First-principles data

With r²SCAN, we obtain for CuNi2Se4 (Fd-3m) a site moments (Cu) of -0.03 μB and a site moments (Ni) of 0.59 μB. Calculations on EuNi₉Si₂ (I4₁/amd, no. 141) with r²SCAN yield a site moments (Eu) of 6.58 μB.